Calculated properties

CoTi₄C₄ in #129 (double counting: fixed, bands: pbesol, kelvin: 600) was studied in PBEsol+DMFT at 600 K with a fixed double counting, where its magnetic-ion PDOS normalized to the total DOS at the poorer DMFT gap edge (0 when the gap is absent or determined by a wide band) equals 0.00 %.
Within r2SCAN with HSE06 band edges, a H interstitial in TiHfBa₂O₆ in #99 (remark: further charges may be stable) is found to have a zero-phonon line energy E_ZPL for capture of a hole by the defect with charge 0 of 3.46 eV, a relaxation energy E_rel (hole capture, initial charge 0) of 0.84 eV, a ⟨ħω⟩ (h⁺ capture, initial q = 0) of 82 meV, a lower bound on the Huang–Rhys factor S for hole capture in charge state 0 of 10.3, a classical nonradiative hole-trapping barrier (defect charge 0 before capture) of 2.02 eV and a peak emission energy Eem for hole capture at charge 0 (if radiative) of 2.61 eV.
Within r2SCAN meta-GGA, CrFe2Zn in Cmmm is found to have a principal component of the electric field gradient at the zinc site of -3.43 ×10²¹ V/m², a ηQ(Zn) of 0.24, a magnitude of the Zn quadrupole coupling constant of 10.1 MHz and a highest ν_NQR(Zn) of 3.00 MHz.
NdKSiS₄ in #4 was studied in r2SCAN+rVV10, where its volume per atom equals 25.0 Å^3/atom.